## Fe5NiAs6 in Cm
r2SCAN meta-GGA results
cell volume V (Z = 2): 347.8 Å³
volume per atom: 14.49 Å³